{"compound": "Hf2Cr3Fe", "space_group": "R-3m", "method": "DFT (PBEsol)", "unit cell volume (hexagonal axes, 18 atoms) [Å³]": 251.3}
{"compound": "FeCoNi2", "space_group": "Pmmm", "method": "DFT (PBEsol)", "unit cell volume (Z = 1) [Å³]": 42.35}
{"compound": "TiPt3", "space_group": "Pmmn", "method": "PET-OMat-S (machine-learned potential)", "unit-cell volume [Å³]": 123.2, "number of atoms in the cell": 8}
{"compound": "diamond-cubic Ge", "method": "GFN1-xTB (tight binding)", "unit cell volume [Å³]": 195.0, "number of atoms in the cell": 8, "volume per atom [Å³]": 24.38}
{"compound": "Sr7TiN6", "space_group": "Pbcn", "method": "DFT (r2SCAN)", "volume of the unit cell (Z = 4) [Å³]": 1070}
{"compound": "Ir2Pt7", "space_group": "P-31m", "method": "AM05", "volume of the unit cell [Å³]": 132.1, "number of atoms in the cell": 9}
{"compound": "P2Se5", "space_group": "Fdd2", "method": "MACE-MPA-0 (machine-learned potential)", "unit cell volume (Z = 8) [Å³]": 1930}
{"compound": "Na2AgMgF6", "space_group": "P21/c", "method": "DFT (r2SCAN)", "volume of the unit cell [Å³]": 249.6, "number of formula units Z": 2}
{"compound": "Cs2ZrBr3I3", "space_group": "R3m", "method": "SevenNet-l3i5 (machine-learned potential)", "volume of the conventional unit cell (hexagonal axes) [Å³]": 1185, "number of formula units Z": 3}
{"compound": "K2CdGe", "space_group": "Cmcm", "method": "MACE-MPA-0 (machine-learned potential)", "unit-cell volume [Å³]": 545.1, "number of formula units Z": 4}
{"compound": "Rb3Sc3TeSe5", "space_group": "Cm", "method": "DFT (r2SCAN)", "cell volume V [Å³]": 688.8, "number of atoms in the cell": 24}
{"compound": "antifluorite Mg2Si", "method": "PBE0", "unit cell volume [Å³]": 253.8, "number of formula units Z": 4}
{"compound": "K2PtCl6", "space_group": "I4/m", "method": "r²SCAN+rVV10", "unit cell volume (Z = 2) [Å³]": 451.1}
{"compound": "AgLi2IrH6", "space_group": "P-3m1", "method": "DFT (PBEsol)", "conventional cell volume (10 atoms) [Å³]": 103.4}
{"compound": "CoPtAl2", "space_group": "P4/mmm", "method": "MS1", "conventional cell volume [Å³]": 51.43, "number of atoms in the cell": 4}
{"compound": "TbTi2Ga4", "space_group": "I4/mmm", "method": "revTPSS", "conventional cell volume [Å³]": 241.2, "number of atoms in the cell": 14}
{"compound": "Y3Sn7", "space_group": "Cmmm", "method": "DFT (r2SCAN)", "unit cell volume (Z = 2) [Å³]": 523.0}
{"compound": "YScInGa", "space_group": "F-43m", "method": "SOGGA", "volume of the conventional unit cell [Å³]": 348.2, "number of formula units Z": 4}
{"compound": "BaCa2Pt2", "space_group": "I4/mmm", "method": "DFT (r2SCAN)", "unit cell volume [Å³]": 278.8, "number of atoms in the cell": 10}
{"compound": "CoIO4", "space_group": "Pnma", "method": "PBE+U", "conventional cell volume (Z = 4) [Å³]": 341.0}
{"compound": "Ga2GeTe4", "space_group": "I-4m2", "method": "PET-OMAD-S (machine-learned potential)", "cell volume V (Z = 2) [Å³]": 372.0}
{"compound": "NiPd2Fe", "space_group": "P4/mmm", "method": "DFT (r2SCAN)", "volume of the unit cell (4 atoms) [Å³]": 53.10}
{"compound": "Zr4Os", "space_group": "P-1", "method": "PET-OMAD-S (machine-learned potential)", "cell volume (5 atoms) [Å³]": 100.4, "volume per atom [Å³]": 20.08}
{"compound": "Ti3C2Bi", "space_group": "P63/mmc", "method": "DFT (r2SCAN)", "unit cell volume (Z = 2) [Å³]": 167.2}
{"compound": "MgCdZn2Te2Se2", "space_group": "C2", "method": "DFT (PBEsol)", "conventional cell volume [Å³]": 440.4, "number of atoms in the cell": 16}
{"compound": "face-centered cubic Pd", "method": "PW91", "conventional cell volume (4 atoms) [Å³]": 61.46}
{"compound": "K4NaCl5", "space_group": "I4/m", "method": "DFT (r2SCAN)", "conventional cell volume [Å³]": 585.5, "number of atoms in the cell": 20}
{"compound": "Na2FeTeO6", "space_group": "R3", "method": "r²SCAN+U", "cell volume (hexagonal axes) [Å³]": 367.5, "number of formula units Z": 3, "volume per atom [Å³]": 12.25}
{"compound": "Rb2LiGaF6", "space_group": "Fm-3m", "method": "DFT (PBEsol)", "unit cell volume [Å³]": 541.3, "number of formula units Z": 4}
{"compound": "Hf5Ti3Cr6", "space_group": "Pm", "method": "DFT (PBEsol)", "unit cell volume [Å³]": 220.1, "number of formula units Z": 1, "volume per atom [Å³]": 15.72}
{"compound": "Mg4RhCd", "space_group": "P4/mmm", "method": "SCAN+rVV10", "cell volume (Z = 1) [Å³]": 110.3}
{"compound": "Al5Ga", "space_group": "C2", "method": "r²SCAN+SOC", "conventional cell volume (24 atoms) [Å³]": 548.1}